First-principles data

DFT (r2SCAN) run on Mg7Ag12Ga (R3m) finished: ΔE_hull = 13 meV per atom, E_coh = 2.61 eV per atom, density of states at the Fermi level = 0.26 per eV per atom, bare Sommerfeld coefficient = 12.4 mJ/(mol K²), D_calc = 7.24 g/cm3
PET-OMAD-S (machine-learned potential) run on ScTe (P-6m2) finished: entropy at 298.15 K = 70.82 J/(mol K)
DFT (r2SCAN) run on LaRhCu (P-6m2) finished: ΔE_hull = 116 meV per atom, E_coh = 4.87 eV per atom, density of states at the Fermi level = 0.56 per eV per atom, bare Sommerfeld coefficient = 3.99 mJ/(mol K²), D_calc = 8.06 g/cm3
r²SCAN, quasi-harmonic to first order, at constant pressure, with the electrons' part, if any run on TaW2Pd (P4/nmm) finished: CP (r²SCAN, T = 300 K) = 97.2 J/(mol K)
DFT (r2SCAN) run on Ti3Zn5 (I4/mmm) finished: ΔE_hull = 79 meV per atom, E_coh = 2.88 eV per atom, density of states at the Fermi level = 0.40 per eV per atom, bare Sommerfeld coefficient = 7.52 mJ/(mol K²), D_calc = 6.51 g/cm3
r²SCAN+rVV10 run on Sn4AsTe3 (P4/mmm) finished: ΔE_hull = 57 meV per atom, E_coh = 3.23 eV per atom, density of states at the Fermi level = 0.39 per eV per atom, bare Sommerfeld coefficient = 7.36 mJ/(mol K²), D_calc = 6.57 g/cm3, formation energy E_f calculated with spin–orbit coupling (SOC) = -0.169 eV per atom
PBEsol+DMFT run on ZrNbGe (P4/nmm) finished: γel = 3.396 mJ/(mol K²)
PBEsol+DMFT run on FePt3B4 (Pmm2) finished: γel = 12.808 mJ/(mol K²)
PBEsol+DMFT run on ordered WVS2.5Te1.5 (Pm) finished: γel = 10.224 mJ/(mol K²)
r²SCAN+rVV10 run on ScPSe4 (C2/m) finished: vibrational entropy at 50 K = 30.6 J/(mol K), vibrational entropy at 100 K = 78.6 J/(mol K), vibrational entropy at 200 K = 154.2 J/(mol K), vibrational entropy at 298 K = 206.4 J/(mol K), vibrational entropy at 600 K = 306.0 J/(mol K), vibrational entropy at 1000 K = 381.6 J/(mol K)
PBEsol+DMFT run on HfTaV2C4 (C2/m) finished: γel = 10.520 mJ/(mol K²)
DFT (r2SCAN) run on K5La4Si4O16F (I-4) finished: constant-volume heat capacity (Cv, 50 K) = 111 J/(mol K), constant-volume heat capacity (Cv, 100 K) = 291 J/(mol K), constant-volume heat capacity (Cv, 200 K) = 474 J/(mol K), constant-volume heat capacity (Cv, 298 K) = 567 J/(mol K), constant-volume heat capacity (Cv, 600 K) = 684 J/(mol K), constant-volume heat capacity (Cv, 1000 K) = 723 J/(mol K)